tetragonal USbBi (P4/nmm, no. 129), ε$_{biax}$ = +3.6% in the (001) plane | r²SCAN | density of states N(E) averaged over approximately E$_F$ ± 0.4 eV: 1.289 states/eV per atom | maximum local spin moment: 2.551 Bohr magnetons | E$_{strained}$ − E$_{unstrained}$: 23.55 meV per atom | mean biaxial stress (tension positive): 3.388 GPa
cubic TiCo$_4$Au (F$\bar{4}$3m, no. 216), Pt$_\text{Au}$, substitution level 1/4 | GGA-PBEsol | density of states N(E) averaged over approximately E$_F$ ± 0.4 eV: 1.287 states/eV per atom | degree of spin polarisation around E$_F$: -59.72 % | maximum local spin moment: 1.368 Bohr magnetons
tetragonal Y$_2$IrNi$_3$Ga$_4$ (P$\bar{4}$m2, no. 115), Ga$_\text{Y}^{×}$, 30-atom host supercell | GGA-PBEsol | density of states N(E) averaged over approximately E$_F$ ± 0.4 eV: 0.527 states/eV per atom
tetragonal YLuCr$_2$O$_8$ (I$\bar{4}$m2, no. 119), 1/1 superlattice | r²SCAN | density of states N(E) averaged over approximately E$_F$ ± 0.4 eV: 0.358 states/eV per atom | degree of spin polarisation around E$_F$: 99.95 % | maximum local spin moment: 1.030 Bohr magnetons